Computed values

layered antiperovskite Li$_{7}$O$_{2}$Br$_{3}$ in I4/mmm
functional: DFT-r2SCAN
Fröhlich polaron constant α of conduction electrons: 2.59
binding energy of the electron polaron: 136 meV
polaron effective mass m*$_{p}$ (electron): 0.79 mₑ
⟨ħω_LO⟩: 51 meV

Ag2ZnSiO4 in Pc
functional: DFT-r2SCAN
Fröhlich polaron constant α of conduction electrons: 1.51
binding energy of the electron polaron: 72 meV
polaron effective mass m*$_{p}$ (electron): 0.46 mₑ
⟨ħω_LO⟩: 47 meV

BaSnS$_{2}$ in Pm
functional: r2SCAN+rVV10 and r2SCAN
Fröhlich polaron constant α of conduction electrons: 0.949
binding energy of the electron polaron: 28 meV
polaron effective mass m*$_{p}$ (electron): 0.40 mₑ
Fröhlich coupling constant α for holes: 1.03
polaron binding energy for holes: 30 meV
polaronic hole mass: 0.46 mₑ

Ag$_{2}$MgSiSe$_{4}$ in I$\bar{4}$2m
functional: r2SCAN+rVV10 and r2SCAN
Fröhlich polaron constant α of conduction electrons: 0.362
binding energy of the electron polaron: 12 meV
polaron effective mass m*$_{p}$ (electron): 0.18 mₑ
⟨ħω_LO⟩: 33 meV

NaNb$_{3}$O$_{8}$ (sodium triniobate) in Ibam
functional: DFT-r2SCAN
Fröhlich polaron constant α of conduction electrons: 2.97
binding energy of the electron polaron: 217 meV
polaron effective mass m*$_{p}$ (electron): 3.6 mₑ
⟨ħω_LO⟩: 70 meV

HgSnS in P3m1
functional: r2SCAN+rVV10 and r2SCAN
Fröhlich polaron constant α of conduction electrons: 0.274
binding energy of the electron polaron: 8.1 meV
polaron effective mass m*$_{p}$ (electron): 0.27 mₑ
Fröhlich coupling constant α for holes: 0.529
polaron binding energy for holes: 16 meV

Ag$_{3}$NbSe$_{4}$ in P$\bar{4}$3m
functional: r2SCAN+rVV10 and r2SCAN
Fröhlich polaron constant α of conduction electrons: 0.312
binding energy of the electron polaron: 7.6 meV
polaron effective mass m*$_{p}$ (electron): 1.3 mₑ
Fröhlich coupling constant α for holes: 0.239
polaron binding energy for holes: 5.8 meV
polaronic hole mass: 0.73 mₑ

Ba$_{2}$B$_{10}$O$_{17}$ in P$\bar{1}$
functional: DFT-r2SCAN
Fröhlich polaron constant α of conduction electrons: 3.11
binding energy of the electron polaron: 191 meV
Fröhlich coupling constant α for holes: 9.78
⟨ħω_LO⟩: 59 meV

ordered Cd$_{0.2}$Zn$_{0.8}$Se in P3m1
functional: DFT-r2SCAN
Fröhlich polaron constant α of conduction electrons: 0.401
binding energy of the electron polaron: 12 meV
polaron effective mass m*$_{p}$ (electron): 0.14 mₑ
⟨ħω_LO⟩: 29 meV

KSi (potassium silicide) in I4$_{1}$/acd
functional: DFT-r2SCAN
Fröhlich polaron constant α of conduction electrons: 1.07
binding energy of the electron polaron: 21 meV
polaron effective mass m*$_{p}$ (electron): 0.47 mₑ
Fröhlich coupling constant α for holes: 1.66
polaron binding energy for holes: 34 meV
polaronic hole mass: 1.2 mₑ

NaTlO2 in R-3m
functional: DFT-r2SCAN
Fröhlich polaron constant α of conduction electrons: 1.10
binding energy of the electron polaron: 63 meV
polaron effective mass m*$_{p}$ (electron): 0.32 mₑ
Fröhlich coupling constant α for holes: 3.29
polaron binding energy for holes: 193 meV
polaronic hole mass: 5.9 mₑ

La$_{2}$Pt$_{2}$O$_{7}$ in Fd$\bar{3}$m
functional: DFT-r2SCAN
Fröhlich polaron constant α of conduction electrons: 1.75
binding energy of the electron polaron: 71 meV
polaron effective mass m*$_{p}$ (electron): 1.6 mₑ
Fröhlich coupling constant α for holes: 2.18
polaron binding energy for holes: 89 meV
polaronic hole mass: 2.7 mₑ

Rb$_{3}$OI in P6$_{3}$/mmc
functional: r2SCAN+rVV10 and r2SCAN
Fröhlich polaron constant α of conduction electrons: 3.04
binding energy of the electron polaron: 75 meV
polaron effective mass m*$_{p}$ (electron): 0.62 mₑ
Fröhlich coupling constant α for holes: 10.1
⟨ħω_LO⟩: 24 meV

boron subarsenide (B$_{6}$As)
functional: DFT-r2SCAN
Fröhlich polaron constant α of conduction electrons: 0.062
binding energy of the electron polaron: 3.0 meV
polaron effective mass m*$_{p}$ (electron): 0.34 mₑ
Fröhlich coupling constant α for holes: 0.078
polaron binding energy for holes: 3.8 meV
polaronic hole mass: 0.60 mₑ

PrSF in P4/nmm
functional: DFT-r2SCAN
Fröhlich polaron constant α of conduction electrons: 1.43
binding energy of the electron polaron: 63 meV
polaron effective mass m*$_{p}$ (electron): 0.53 mₑ
Fröhlich coupling constant α for holes: 1.95
polaron binding energy for holes: 86 meV
polaronic hole mass: 1.0 mₑ

pyrochlore lanthanum hafnate in Fd$\bar{3}$m
functional: DFT-r2SCAN
Fröhlich polaron constant α of conduction electrons: 6.60
Fröhlich coupling constant α for holes: 2.95
polaron binding energy for holes: 207 meV
⟨ħω_LO⟩: 68 meV

OsSbTe in P2$_{1}$/c
functional: DFT-r2SCAN
Fröhlich polaron constant α of conduction electrons: 0.497
binding energy of the electron polaron: 13 meV
polaron effective mass m*$_{p}$ (electron): 1.3 mₑ
Fröhlich coupling constant α for holes: 0.636
polaron binding energy for holes: 17 meV
polaronic hole mass: 1.8 mₑ

Ba3As2P in P-62m
functional: r2SCAN+rVV10 and r2SCAN
Fröhlich polaron constant α of conduction electrons: 0.917
binding energy of the electron polaron: 20 meV
polaron effective mass m*$_{p}$ (electron): 0.35 mₑ
Fröhlich coupling constant α for holes: 1.43
polaron binding energy for holes: 31 meV
polaronic hole mass: 1.2 mₑ

TlSmTe$_{2}$ in R$\bar{3}$m
functional: r2SCAN+rVV10 and r2SCAN
Fröhlich polaron constant α of conduction electrons: 1.63
binding energy of the electron polaron: 26 meV
polaron effective mass m*$_{p}$ (electron): 0.87 mₑ
Fröhlich coupling constant α for holes: 0.813
polaron binding energy for holes: 13 meV
polaronic hole mass: 0.23 mₑ

BaBi$_{2}$O$_{4}$ in R$\bar{3}$m
functional: r2SCAN+rVV10 and r2SCAN
Fröhlich polaron constant α of conduction electrons: 3.38
binding energy of the electron polaron: 169 meV
⟨ħω_LO⟩: 49 meV

K2YF5 in Pnma
functional: DFT-r2SCAN
Fröhlich polaron constant α of conduction electrons: 4.25
binding energy of the electron polaron: 200 meV
polaron effective mass m*$_{p}$ (electron): 1.6 mₑ
Fröhlich coupling constant α for holes: 20.4
⟨ħω_LO⟩: 44 meV

MgCN$_{2}$ (magnesium cyanamide) in P6$_{3}$/mmc
functional: DFT-r2SCAN
Fröhlich polaron constant α of conduction electrons: 2.54
binding energy of the electron polaron: 185 meV
polaron effective mass m*$_{p}$ (electron): 1.3 mₑ
Fröhlich coupling constant α for holes: 3.59
polaron binding energy for holes: 267 meV
polaronic hole mass: 4.7 mₑ

ordered Mg$_{0.75}$Cd$_{0.25}$O in Cmmm
functional: DFT-r2SCAN
Fröhlich polaron constant α of conduction electrons: 1.58
binding energy of the electron polaron: 121 meV
polaron effective mass m*$_{p}$ (electron): 0.42 mₑ
Fröhlich coupling constant α for holes: 4.27
polaron binding energy for holes: 340 meV
⟨ħω_LO⟩: 75 meV

Li$_{4}$(OH)$_{3}$Cl in P2$_{1}$/m
functional: DFT-r2SCAN
Fröhlich polaron constant α of conduction electrons: 2.61
binding energy of the electron polaron: 182 meV
polaron effective mass m*$_{p}$ (electron): 1.0 mₑ
Fröhlich coupling constant α for holes: 9.56
⟨ħω_LO⟩: 67 meV

LaCu2ScO2Se2 in P4mm
functional: DFT-r2SCAN
Fröhlich polaron constant α of conduction electrons: 2.33
binding energy of the electron polaron: 73 meV
polaron effective mass m*$_{p}$ (electron): 1.8 mₑ
Fröhlich coupling constant α for holes: 2.10
polaron binding energy for holes: 66 meV
polaronic hole mass: 1.2 mₑ

Al3Te3I in Pnma
functional: r2SCAN+rVV10 and r2SCAN
Fröhlich polaron constant α of conduction electrons: 0.457
binding energy of the electron polaron: 12 meV
polaron effective mass m*$_{p}$ (electron): 0.38 mₑ
⟨ħω_LO⟩: 27 meV

Sr$_{6}$YSc(BO$_{3}$)$_{6}$ in R$\bar{3}$
functional: DFT-r2SCAN
Fröhlich polaron constant α of conduction electrons: 6.03
⟨ħω_LO⟩: 56 meV

Cu$_{2}$ZnSiTe$_{2}$Se$_{2}$ in Fmm2
functional: DFT-r2SCAN
Fröhlich polaron constant α of conduction electrons: 0.218
binding energy of the electron polaron: 5.7 meV
polaron effective mass m*$_{p}$ (electron): 0.25 mₑ
Fröhlich coupling constant α for holes: 0.280
polaron binding energy for holes: 7.3 meV
⟨ħω_LO⟩: 26 meV

SnGeSiO$_{6}$ in P312
functional: DFT-r2SCAN
Fröhlich polaron constant α of conduction electrons: 1.20
binding energy of the electron polaron: 105 meV
polaron effective mass m*$_{p}$ (electron): 0.36 mₑ
⟨ħω_LO⟩: 86 meV

AgCuCdSiTe$_{4}$ in I$\bar{4}$
functional: r2SCAN+rVV10 and r2SCAN
Fröhlich polaron constant α of conduction electrons: 0.138
binding energy of the electron polaron: 2.7 meV
polaron effective mass m*$_{p}$ (electron): 0.091 mₑ
Fröhlich coupling constant α for holes: 0.288
polaron binding energy for holes: 5.6 meV
polaronic hole mass: 0.42 mₑ

Lu$_{2}$SiO$_{5}$ (LSO) in P2$_{1}$/c
functional: DFT-r2SCAN
Fröhlich polaron constant α of conduction electrons: 2.06
binding energy of the electron polaron: 136 meV
polaron effective mass m*$_{p}$ (electron): 0.71 mₑ
⟨ħω_LO⟩: 64 meV

Au$_{2}$S (gold(I) sulfide) in Pn$\bar{3}$m
functional: DFT-r2SCAN
Fröhlich polaron constant α of conduction electrons: 0.045
binding energy of the electron polaron: 0.56 meV
polaron effective mass m*$_{p}$ (electron): 0.25 mₑ
Fröhlich coupling constant α for holes: 0.100
polaron binding energy for holes: 1.3 meV
polaronic hole mass: 1.7 mₑ